* Ni6MnMo in P-6m2: hybrid DFT (HSE06) (remark: doubtful: the cell isn't fully relaxed) net magnetic moment 0.9 μB/atom
* Y3MgAlS7 in P63, at 300 K: DFT (r2SCAN) frequency below which heat is carried (50%) 45 cm-1, frequency below which heat is carried (90%) 140 cm-1
* Sn3ZnMg2O6 in Fmm2: hybrid DFT (HSE06) (remark: doubtful: it includes the strain energy of another functional's geometry) energy of mixing from MgSnO2 and ZnSnO2 in the I4mm structure 5.493 meV/atom
* IrNbGe in Pnma: r2SCAN + spin-orbit coupling (remark: The undoped crystal's own electrons and holes change the coefficient by 10 μV/K or more up to 10²¹ per cm³ at 300 K, up to 10²¹ at 600 K and up to 10²¹ at 900 K, and the second set's often at heavier doping and lower temperature too. Those values, of which some even have their sign reversed, hang on the overlap, and on giving electrons and holes the same relaxation time) undoped Seebeck coefficient with scattering by density of states (300 K) -9 μV/K, undoped Seebeck coefficient with scattering by density of states (600 K) -12 μV/K, undoped Seebeck coefficient with scattering by density of states (900 K) -9 μV/K
* BaCa2Ag3 in P4/mmm: DFT (r2SCAN) shear modulus 15.6 GPa, Young's modulus 40.7 GPa, Poisson ratio 0.31, density 5.42 g/cm³, hydrostatic bulk modulus 35.1 GPa, universal anisotropy index 0.12
* Al3Cu2PtRu2 in Cmm2: PET-MAD-S 1.6 (machine-learned potential) formation energy -0.4 eV/atom
* Sn3VHf4 in I4/mcm: DFT (r2SCAN) electrons per atom (filled shells, Sn 5p) 3.0, band centre from the Fermi level (filled shells, Sn 5p) -3.23 eV
* CH3NH3AsO2·H2O in P21: r2SCAN and r2SCAN+rVV10 static dielectric constant 5